Calculated properties

triclinic Al₁₁O₁₅N in #1, nitrogen self-interstitial / HSE06 hybrid DFT (remark: further charges may be stable) / donor level (+1/0) above Ev 2.61 eV / donor level (+1/0) below Ec 3.35 eV
tetragonal CaMg₃SiN₄ in #88 / r2SCANh / theoretical bandgap energy 3.79 eV
monoclinic CsLi₂(OH)₃ in #11 / r2SCAN meta-GGA / E_hull 0.0 meV/atom / cohesive energy 3.74 eV atom⁻¹ / volumetric mass density 3.22 g/cm³
YbTe in Fm-3m / r2SCAN meta-GGA / volumetric mass density 8.08 g/cm³ / formation energy with respect to competing phases -217 meV/atom / cohesive energy 3.97 eV atom⁻¹
cubic Au₂TiAl in #225 / r2SCAN meta-GGA / λ_dip (reflectance) 570 nm / dip reflectance 39 %
Ba2CuGe2O7 in P-421m, (201) surface, ending in O over O, O, O, Ge, Ge and Ba2O, from the bulk band edges / HSE06 hybrid DFT / valence band maximum below the vacuum level 7.60 eV
tetragonal ZnBeSe₂ in #122 / r2SCAN meta-GGA / theoretical direct band gap 3.15 eV
monoclinic CsYCuCl₅ in #15 / r2SCAN+rVV10 / E_hull 67 meV/atom / cohesive energy 4.06 eV atom⁻¹ / volumetric mass density 3.23 g/cm³